According to r²SCAN, quasi-harmonic to first order, D022 NbAl3 [I4/mmm] has an average linear CTE at 300 K (r2SCAN) of 8.5 ppm/K, a r2SCAN average linear TEC in the range 300–1000 K of 9.4 ppm/K, an average Grüneisen parameter at 300 K (r2SCAN) of 1.49 and a (∂P/∂T)_V at 300 K (r2SCAN) of 3.41 MPa/K.
According to r²SCAN, quasi-harmonic to first order, ScTi4S8 [#166] has an average linear CTE at 300 K (r2SCAN) of 13.0 ppm/K, a r2SCAN average linear TEC in the range 300–1000 K of 14.3 ppm/K, an average Grüneisen parameter at 300 K (r2SCAN) of 1.292 and a (∂P/∂T)_V at 300 K (r2SCAN) of 2.54 MPa/K.
According to r²SCAN, quasi-harmonic to first order, CaMgSi [#129] has an average linear CTE at 300 K (r2SCAN) of 15.1 ppm/K, a r2SCAN average linear TEC in the range 300–1000 K of 16.0 ppm/K, an average Grüneisen parameter at 300 K (r2SCAN) of 1.41, a (∂P/∂T)_V at 300 K (r2SCAN) of 2.29 MPa/K, an αa (300 K, r2SCAN) of 16.4 ppm/K and a r2SCAN b-axis CTE at 300 K of 16.4 ppm/K.